Calculated properties

Compound & Symmetry & Case & Functional & Result & measured \\
\hline
ULi$_{3}$F$_{6}$ & C2/m, #12 & - & harmonic phonons (r²SCAN+U, with PBEsol+U's Born charges) & S$_{vib}$ (298 K, r2SCAN+U) 220 J/(mol K); phonon heat capacity at 298 K in the harmonic approximation (r2SCAN+U) 208 J/(mol K); lowest phonon frequency at cell-doubling wave vectors (r2SCAN+U, negative if imaginary) 24 cm⁻¹; upper limit over lower limit of the lowest-frequency gap in the r2SCAN+U phonon spectrum (set to 1 without a gap) 1; r2SCAN+U maximum zone-center phonon frequency without the nonanalytic correction 623 cm⁻¹; imaginary soft-mode frequency from r2SCAN with a Hubbard U correction (most negative value, 0 if none) 0 cm⁻¹ & - \\
ScPtNiZn & F222 & - & PBEsol+DMFT & Sommerfeld coefficient 3.852 mJ/(mol K²) & - \\
Sc$_5$Ti$_3$N$_8$ & R$\bar{3}$m & - & r²SCAN, harmonic, at constant volume & harmonic vibrational heat capacity at 298 K calculated with r2SCAN 294 J/(mol K) & - \\
Pd$_2$P & Fm$\bar{3}$m & (111) face, 9.8 Å film & PBEsol+DMFT & Sommerfeld coefficient 2.829 mJ/(mol K²) & - \\
NiCu$_6$Sn & Pmmn & - & PET-MAD, harmonic, on a structure that the potential relaxed and DFT didn't & ω$_{upper}$/ω$_{lower}$ of the lowest phonon gap (MLIP, 1 if none) 1; zero-point energy from a machine-learned potential 30.5 meV/atom; MLIP vibrational entropy S$_{vib}$ at 298 K 263.2 J/(mol K) & - \\
SrMg$_2$Pt & Cmcm & - & r²SCAN & vibrational contribution to the entropy at 50 K 21.6 J/(mol K); vibrational contribution to the entropy at 100 K 58.4 J/(mol K); vibrational contribution to the entropy at 200 K 114.0 J/(mol K); vibrational contribution to the entropy at 298 K 150.8 J/(mol K); vibrational contribution to the entropy at 600 K 218.4 J/(mol K); vibrational contribution to the entropy at 1000 K 269.2 J/(mol K) & - \\
VSn$_2$PtSe$_8$ & P3m1 & +0.8% uniaxial strain along [0001] & PBEsol+DMFT & Sommerfeld coefficient 60.68 mJ/(mol K²) & - \\
Ti$_4$WIn$_3$ & P4/mmm & - & PBEsol+DMFT & Sommerfeld coefficient 24.912 mJ/(mol K²) & - \\
Na$_3$CrF$_6$ & Ia$\bar{3}$ & - & harmonic phonons (r²SCAN, with PBEsol+U's Born charges) & edge wavenumber ratio ν$_{high}$/ν$_{low}$ for the first gap in the r2SCAN lattice vibration spectrum (1 in the absence of a gap) 1.18; r2SCAN ZPE 51.0 meV/atom; r2SCAN phonon entropy S$_{ph}$(298 K) 232 J/(mol K); harmonic vibrational heat capacity at 298 K calculated with r2SCAN 212 J/(mol K) & - \\
VMoN$_2$ & Pmm2 & - & PBEsol+DMFT & Sommerfeld coefficient 5.844 mJ/(mol K²) & - \\
BiCu3Se4 & I-42m & - & r²SCAN & hull distance 38 meV/atom; cohesive energy 3.24 eV/atom; Fermi-level density of states 0.56 per eV per atom; bare Sommerfeld coefficient 10.64 mJ/(mol K²); crystallographic density D$_x$ 6.36 g/cm³; SOC-corrected formation energy -0.210 eV/atom & - \\
NiGaCr4Se8 & F-43m & - & r²SCAN & vibrational contribution to the entropy at 50 K 38 J/(mol K); vibrational contribution to the entropy at 100 K 137 J/(mol K); vibrational contribution to the entropy at 200 K 316 J/(mol K); vibrational contribution to the entropy at 298 K 442 J/(mol K); vibrational contribution to the entropy at 600 K 678 J/(mol K); vibrational contribution to the entropy at 1000 K 854 J/(mol K) & - \\
FeSbAs & P2$_1$/c & - & r²SCAN & hull distance 47 meV/atom; cohesive energy 3.38 eV/atom; Fermi-level density of states 0.16 per eV per atom; bare Sommerfeld coefficient 1.11 mJ/(mol K²); crystallographic density D$_x$ 7.59 g/cm³; SOC-corrected formation energy -0.023 eV/atom & - \\
ErFe2B2 & I4/mmm & - & r²SCAN & hull distance 46 meV/atom; Fermi-level density of states 0.29 per eV per atom; bare Sommerfeld coefficient 3.45 mJ/(mol K²); crystallographic density D$_x$ 8.80 g/cm³; total mag. moment w/o 4f contribution 3.22 μB per formula unit & - \\
hexagonal C9H14AgN5S3 & P63/m, hexagonal & - & r²SCAN+rVV10 & isochoric molar heat capacity at 50 K 99 J/(mol K); isochoric molar heat capacity at 100 K 173 J/(mol K); isochoric molar heat capacity at 200 K 253 J/(mol K); isochoric molar heat capacity at 298 K 323 J/(mol K); isochoric molar heat capacity at 600 K 496 J/(mol K); isochoric molar heat capacity at 1000 K 618 J/(mol K) & - \\
La$_8$Ir$_4$Pd & C2/m & - & r²SCAN & hull distance 13 meV/atom; cohesive energy 5.65 eV/atom; Fermi-level density of states 0.78 per eV per atom; bare Sommerfeld coefficient 23.9 mJ/(mol K²); crystallographic density D$_x$ 8.07 g/cm³; SOC-corrected formation energy -0.693 eV/atom & - \\
VNbMoP$_3$ & R3 & -1.6% biaxial strain in the (0001) plane & PBEsol+DMFT & Sommerfeld coefficient 8.904 mJ/(mol K²) & - \\
V$_3$Pt$_5$ & P2/m & on the lattice of Mn3Pt5 & PBEsol+DMFT & Sommerfeld coefficient 35.000 mJ/(mol K²) & - \\
CaMg$_5$Ag$_2$ & Immm & - & r²SCAN & hull distance 38 meV/atom; cohesive energy 2.18 eV/atom; Fermi-level density of states 0.44 per eV per atom; bare Sommerfeld coefficient 8.32 mJ/(mol K²); crystallographic density D$_x$ 3.35 g/cm³ & - \\
Sc$_2$MgCo & P4/mmm & - & r²SCAN & hull distance 0.0 meV/atom; cohesive energy 3.85 eV/atom; Fermi-level density of states 0.30 per eV per atom; bare Sommerfeld coefficient 2.84 mJ/(mol K²); crystallographic density D$_x$ 3.64 g/cm³ & - \\
ScRhNi$_2$ & P4/mmm & - & PBEsol+DMFT & Sommerfeld coefficient 23.600 mJ/(mol K²) & - \\
MgRu$_5$Si$_4$ & P4/mmm & - & r²SCAN & hull distance 37 meV/atom; cohesive energy 5.76 eV/atom; Fermi-level density of states 0.34 per eV per atom; bare Sommerfeld coefficient 8.0 mJ/(mol K²); crystallographic density D$_x$ 8.30 g/cm³ & - \\
Li$_5$Pt$_2$H$_9$ & I4/mcm & - & r²SCAN & vibrational contribution to the entropy at 50 K 26 J/(mol K); vibrational contribution to the entropy at 100 K 74 J/(mol K); vibrational contribution to the entropy at 200 K 166 J/(mol K); vibrational contribution to the entropy at 298 K 246 J/(mol K); vibrational contribution to the entropy at 600 K 435 J/(mol K); vibrational contribution to the entropy at 1000 K 603 J/(mol K) & - \\
Cs3Co2F9 & C2/c & - & r²SCAN+U & vibrational contribution to the entropy at 50 K 73 J/(mol K); vibrational contribution to the entropy at 100 K 175 J/(mol K); vibrational contribution to the entropy at 200 K 339 J/(mol K); vibrational contribution to the entropy at 298 K 455 J/(mol K); vibrational contribution to the entropy at 600 K 683 J/(mol K); vibrational contribution to the entropy at 1000 K 858 J/(mol K) & - \\
FeB & Cmcm & +1.5% uniaxial strain along [010] & PBEsol+DMFT & Sommerfeld coefficient 23.70 mJ/(mol K²) & unstrained FeB (Pnma): Sommerfeld coefficient 10.33 mJ/(mol K²) \\
AgGa$_2$Sn$_2$ & P4/mbm & - & r²SCAN & hull distance 192 meV/atom; cohesive energy 2.83 eV/atom; Fermi-level density of states 0.41 per eV per atom; bare Sommerfeld coefficient 4.80 mJ/(mol K²); crystallographic density D$_x$ 7.39 g/cm³; SOC-corrected formation energy 0.191 eV/atom & - \\
Sr$_2$Pd$_5$Cu$_2$Sb & P4/mbm & - & r²SCAN & hull distance 47 meV/atom; cohesive energy 3.97 eV/atom; Fermi-level density of states 0.19 per eV per atom; bare Sommerfeld coefficient 4.5 mJ/(mol K²); crystallographic density D$_x$ 8.67 g/cm³; SOC-corrected formation energy -0.524 eV/atom & - \\
MgZrP & P4/nmm & - & r²SCAN & hull distance 219 meV/atom; cohesive energy 4.41 eV/atom; Fermi-level density of states 0.17 per eV per atom; bare Sommerfeld coefficient 1.20 mJ/(mol K²); crystallographic density D$_x$ 4.25 g/cm³ & - \\
ZnInAlO$_4$ & Cmcm & - & r²SCAN, harmonic & r2SCAN phonon entropy S$_{ph}$(298 K) 128.1 J/(mol K); ω$_{max}$(Γ) (r2SCAN, no LO-TO splitting) 790 cm⁻¹; softest unstable phonon frequency calculated with the r2SCAN functional (negative, or 0 if there is none) 0 cm⁻¹; lowest Γ-point optical phonon frequency (r2SCAN, negative if imaginary) 80 cm⁻¹; average phonon frequency ⟨ω⟩ calculated with r2SCAN 383 cm⁻¹; r2SCAN ZPE 71.3 meV/atom & - \\
HgCd$_2$Te$_3$ & Cc & - & r²SCAN+rVV10 & isochoric molar heat capacity at 50 K 84.0 J/(mol K); isochoric molar heat capacity at 100 K 124.8 J/(mol K); isochoric molar heat capacity at 200 K 142.2 J/(mol K); isochoric molar heat capacity at 298 K 146.4 J/(mol K); isochoric molar heat capacity at 600 K 148.8 J/(mol K); isochoric molar heat capacity at 1000 K 149.4 J/(mol K) & - \\
LuBi$_2$O$_4$I & P4/mmm & - & r²SCAN & vibrational contribution to the entropy at 50 K 32.8 J/(mol K); vibrational contribution to the entropy at 100 K 87.2 J/(mol K); vibrational contribution to the entropy at 200 K 173.6 J/(mol K); vibrational contribution to the entropy at 298 K 237.6 J/(mol K); vibrational contribution to the entropy at 600 K 366.4 J/(mol K); vibrational contribution to the entropy at 1000 K 465.6 J/(mol K) & - \\
ScGe & Immm & - & r²SCAN & hull distance 112 meV/atom; cohesive energy 4.74 eV/atom; Fermi-level density of states 0.55 per eV per atom; bare Sommerfeld coefficient 2.60 mJ/(mol K²); crystallographic density D$_x$ 5.06 g/cm³ & - \\